Computed values

## C<sub>8</sub>H<sub>11</sub>ClCuN<sub>2</sub>O<sub>3</sub>S (P-1)
r2SCAN+rVV10 results
effective mass of holes at 8° to the a-axis: 33 m₀

## La<sub>3</sub>Ga<sub>4</sub>Al<sub>4</sub> (Immm)
DFT (r2SCAN) results
compression modulus: 74 GPa

## HgAt2 (I-42d)
r2SCAN+rVV10 results
conduction-band effective mass: 0.21 m₀

## ScHfC2 (P63/mmc)
HISS results
theoretical energy band gap: 0.00 eV

## Ho<sub>2</sub>AuIn<sub>3</sub> (P3m1)
DFT (r2SCAN) results
remark: 4f moments left out
magnetization M: 0.00 μB/atom

## La<sub>2</sub>MgIr<sub>3</sub>As<sub>4</sub> (P-4m2)
DFT (r2SCAN) results
ε<sub>1</sub> at 633 nm: 3.5
ε<sub>2</sub> at 633 nm: 11

## cubic SrTl (111)/cubic BaF<sub>2</sub> (111) interface
r2SCAN+rVV10 results
remark: this method failed a lab check: work of separation
ideal work of separation: 0.541 J/m²

## Nb<sub>4</sub>NiInC<sub>2</sub> (P-6m2)
DFT (r2SCAN) results
V<sub>zz</sub> at the Ni nucleus: -4.01 ×10²¹ V/m²
electric field gradient asymmetry η at the nickel nucleus: 0.00
size of the Ni NMR quadrupolar coupling C<sub>Q</sub>: 15.7 MHz
frequency of the uppermost Ni NQR line: 7.86 MHz
V<sub>zz</sub> at the In nucleus: -20.3 ×10²¹ V/m²
electric field gradient asymmetry η at the indium nucleus: 0.00

## HgFeRh4Al2 (P4/mmm)
DFT (LDA) results
DOS within ~0.2 eV of E<sub>F</sub>: 0.320 states/eV per atom
spin polarisation near the Fermi level: -33.97 %
highest spin magnetic moment among all atomic sites: 3.115 μB

## PNO (I212121), -2% biaxial strain in the (010) plane
PBEsol on HSE06 bands + spin-orbit coupling results
electron mobility (directional average, 300 K): 112.9 cm²/Vs
mean electron mobility in the plane of strain at 300 K: 102.8 cm²/Vs
electron drift mobility at 300 K, perpendicular to the strain plane: 133.1 cm²/Vs

## C<sub>4</sub>H<sub>8</sub>Cd<sub>3</sub>N<sub>6</sub>O<sub>10</sub>S<sub>2</sub> (P2<sub>1</sub>/c)
r2SCAN+rVV10 results
formation energy relative to the convex hull: 163 meV per atom
cohesive energy per atom: 4.32 eV atom⁻¹
crystallographic density D<sub>x</sub>: 3.11 g/cm^3

## CsTe<sub>2</sub>O<sub>6</sub> (R-3m), 600 K
DFT (r2SCAN) results
frequency below which phonons contribute 50% of κ<sub>L</sub>: 75 cm^-1
frequency below which phonons contribute 90% of κ<sub>L</sub>: 405 cm^-1

## CsRb<sub>2</sub>ZnCl<sub>5</sub> (I4/mcm)
r2SCAN+rVV10 results
theoretical energy band gap: 4.91 eV

## Co<sub>3</sub>PdNi<sub>4</sub> (C2/m)
EAM (force field) results
volume: 11.6 A^3/atom

## Co<sub>4</sub>PtRh<sub>3</sub> (R3m)
MACE-MPA-0 (machine-learned potential) results
volume: 13.1 A^3/atom

## In<sub>0.1875</sub>Ga<sub>0.8125</sub>As<sub>0.4375</sub>Sb<sub>0.5625</sub>/InAs heterojunction (substrate: GaSb(110))
HSE06 + spin-orbit coupling results
conduction band offset of InAs with respect to In<sub>0.1875</sub>Ga<sub>0.8125</sub>As<sub>0.4375</sub>Sb<sub>0.5625</sub>: -0.356 eV
valence band offset of In<sub>0.1875</sub>Ga<sub>0.8125</sub>As<sub>0.4375</sub>Sb<sub>0.5625</sub> with respect to InAs: 0.449 eV
theoretical E<sub>g</sub>(In<sub>0.1875</sub>Ga<sub>0.8125</sub>As<sub>0.4375</sub>Sb<sub>0.5625</sub>): 0.161 eV
theoretical E<sub>g</sub>(InAs): 0.253 eV